DFT results

crystal; space group; method; magnetic moment [μB/formula unit]
V2TiNaO6; C2/m, monoclinic; r²SCAN+U; 3.0